First-principles data

## ScPdSn2 (space group P4/nmm)
PBEsol results
volume of the unit cell (Z = 2): 163.3 Å³

## RhCu2Zn3 (space group P4/mmm)
r2SCAN results
unit cell volume (6 atoms): 76.55 Å³

## CsTiSe2S (space group P-1)
r2SCAN+rVV10 results
unit cell volume (10 atoms): 301.7 Å³

## Sc5Ag4Zn (space group P4/mmm)
r2SCAN results
volume of the unit cell: 196.2 Å³
number of atoms in the cell: 10

## Ti3Ta5C4 (space group P3m1)
r2SCAN results
volume of the conventional unit cell (Z = 1): 161.4 Å³

## CdZnGe2As4 (space group I-4)
r2SCAN results
unit cell volume (16 atoms): 382.2 Å³

## MoF5 (space group C2/m)
BEEF-vdW results
cell volume V (48 atoms): 764.2 Å³

## SrAuSb (space group P-6m2)
r2SCAN results
volume of the conventional unit cell: 255.0 Å³
number of formula units Z: 3
volume per atom: 28.34 Å³

## ZrRhPtPd (space group Pmmm)
HSEsol+SOC results
volume of the unit cell: 60.94 Å³
number of atoms in the cell: 4

## Y5Sb4Se (space group Immm)
r2SCAN+rVV10 results
cell volume V: 568.0 Å³
number of formula units Z: 2

## NaBiO2 (space group C2/c)
r2SCAN+D3 results
conventional cell volume: 241.4 Å³
number of formula units Z: 4

## Rb3Cd2Cl7 (space group I4/mmm)
HSE06 results
cell volume: 736.2 Å³
number of atoms in the cell: 24

## Ta3NbNi16Al4 (space group P-43m)
PET-OMat-S (machine-learned potential) results
cell volume V (24 atoms): 298.0 Å³

## ZrSbSe (space group Immm)
PBEsol results
unit cell volume (Z = 4): 271.3 Å³
volume per atom: 22.61 Å³

## PtCu2Al3 (space group P4/mmm)
SevenNet-0 (machine-learned potential) results
unit cell volume (6 atoms): 83.40 Å³

## Ba15BiCu8W8O48 (space group P1)
r2SCAN+U results
volume of the conventional unit cell: 1086 Å³
number of formula units Z: 1
volume per atom: 13.58 Å³